First-principles data

With r2SCAN with HSE06 band edges, we obtain for La(Sr) in Sr3B6O11F2 [P21] (position 2a, x/a = 0.45, y/b = 0.16, z/c = 0.95) a zero-phonon line (ZPL) for hole capture at q = 0 of 5.71 eV, a relaxation energy for hole capture in charge state 0 of 2.30 eV, a mean phonon energy of the q → q + 1 hole-capture transition with q = 0 of 91 meV, a lower-bound estimate of the Huang–Rhys parameter S for hole trapping in charge state 0 of 25.4, a classical hole capture barrier from the configuration coordinate diagram (initial charge 0) of 1.26 eV and a luminescence peak if a centre of charge 0 captures a hole radiatively of 3.41 eV.
Calculations on Sb(Ge) in Cu2CdGeTe2S2 [C2] with r2SCAN with HSE06 band edges yield a zero-phonon line (ZPL) for hole capture at q = 0 of 0.58 eV, a relaxation energy for hole capture in charge state 0 of 0.15 eV, a mean phonon energy of the q → q + 1 hole-capture transition with q = 0 of 15 meV, a lower-bound estimate of the Huang–Rhys parameter S for hole trapping in charge state 0 of 10.4, a classical hole capture barrier from the configuration coordinate diagram (initial charge 0) of 0.31 eV and a luminescence peak if a centre of charge 0 captures a hole radiatively of 0.43 eV.